Computed values

Mn3Fe2Si3 (P63/mcm) by r2SCAN → direction-averaged CLTE at 300 K (full QHA with r2SCAN) 11.3 ppm/°C, fraction of the positive contribution to thermal expansion canceled by modes with negative Grüneisen parameters at 300 K (r2SCAN) 0.00 %
Ca2OsH6 (Fm-3m) by r2SCAN → direction-averaged CLTE at 300 K (full QHA with r2SCAN) 18.3 ppm/°C, fraction of the positive contribution to thermal expansion canceled by modes with negative Grüneisen parameters at 300 K (r2SCAN) 0.00 %